We ran PBEsol+DMFT on Ti3Cr3CN5 (P3m1) (remark: not the ground state) and found that its highest long-lived on-site d-electron moment in the paramagnetic (PM) phase is 2.800 Bohr magnetons and its maximum equal-time d-shell moment is 3.042 Bohr magnetons.
We ran PBEsol+DMFT on Fe2MgO3 (Immm, orthorhombic) and found that its highest long-lived on-site d-electron moment in the paramagnetic (PM) phase is 3.845 Bohr magnetons and its maximum equal-time d-shell moment is 3.865 Bohr magnetons.
When FeB-type SiTi (Pnma, orthorhombic) (+4.5% shear strain between [010] and [001]) is calculated with PBEsol+DMFT, the highest long-lived on-site d-electron moment in the paramagnetic (PM) phase is 0.066 Bohr magnetons, the maximum equal-time d-shell moment is 1.637 Bohr magnetons and the quasi-particle mass in units of the bare band mass is 1.136.
When Ir6MnTa (P4/mmm, tetragonal) is calculated with PBEsol+DMFT, the highest long-lived on-site d-electron moment in the paramagnetic (PM) phase is 3.114 Bohr magnetons and the maximum equal-time d-shell moment is 3.417 Bohr magnetons.
When CoLaZn (P-6m2, hexagonal) is calculated with PBEsol+DMFT, the highest long-lived on-site d-electron moment in the paramagnetic (PM) phase is 0.381 Bohr magnetons, the maximum equal-time d-shell moment is 1.458 Bohr magnetons and the quasi-particle mass in units of the bare band mass is 1.428.
When MoSe2Te4V2 (P3m1, trigonal) is calculated with PBEsol+DMFT, the highest long-lived on-site d-electron moment in the paramagnetic (PM) phase is 0.773 Bohr magnetons, the maximum equal-time d-shell moment is 2.011 Bohr magnetons and the quasi-particle mass in units of the bare band mass is 1.753.
When Au3In2PdSn3 (P3m1, trigonal) is calculated with PBEsol+DMFT, the highest long-lived on-site d-electron moment in the paramagnetic (PM) phase is 0.010 Bohr magnetons, the maximum equal-time d-shell moment is 0.627 Bohr magnetons and the quasi-particle mass in units of the bare band mass is 1.004.
We ran PBEsol+DMFT on FeRhNi4 (Amm2) and found that its highest long-lived on-site d-electron moment in the paramagnetic (PM) phase is 2.572 Bohr magnetons and its maximum equal-time d-shell moment is 2.797 Bohr magnetons.
We ran PBEsol+DMFT on MnRu3Ta2 (P4/mmm, tetragonal) and found that its highest long-lived on-site d-electron moment in the paramagnetic (PM) phase is 3.801 Bohr magnetons and its maximum equal-time d-shell moment is 3.925 Bohr magnetons.
When V6GeSb (Pm-3) is calculated with PBEsol+DMFT, the highest long-lived on-site d-electron moment in the paramagnetic (PM) phase is 0.249 Bohr magnetons and the maximum equal-time d-shell moment is 1.896 Bohr magnetons.
When Al2Fe9Ga (C2/c, monoclinic) is calculated with PBEsol+DMFT, the highest long-lived on-site d-electron moment in the paramagnetic (PM) phase is 2.226 Bohr magnetons and the maximum equal-time d-shell moment is 2.546 Bohr magnetons.
We ran PBEsol+DMFT on PtSTe3V (P3m1, trigonal) and found that its highest long-lived on-site d-electron moment in the paramagnetic (PM) phase is 2.047 Bohr magnetons and its maximum equal-time d-shell moment is 2.528 Bohr magnetons.
When V2Al5Fe (Cmmm) (at 5 GPa) is calculated with PBEsol+DMFT, the highest long-lived on-site d-electron moment in the paramagnetic (PM) phase is 2.037 Bohr magnetons and the maximum equal-time d-shell moment is 2.414 Bohr magnetons.
When Sb substituting for Ni (site 2 of 2) in alpha-NiMoO4 (C2/m) (1 in 4) is calculated with PBEsol+DMFT, the highest long-lived on-site d-electron moment in the paramagnetic (PM) phase is 1.871 Bohr magnetons and the maximum equal-time d-shell moment is 1.916 Bohr magnetons.
We ran PBEsol+DMFT on AgCuCl6 (R-3) (at 1.5 GPa) and found that its highest long-lived on-site d-electron moment in the paramagnetic (PM) phase is 0.005 Bohr magnetons and its maximum equal-time d-shell moment is 0.288 Bohr magnetons.
When CoMn7 (R-3m, rhombohedral) is calculated with PBEsol+DMFT, the highest long-lived on-site d-electron moment in the paramagnetic (PM) phase is 1.917 Bohr magnetons, the maximum equal-time d-shell moment is 2.665 Bohr magnetons and the quasi-particle mass in units of the bare band mass is 3.111.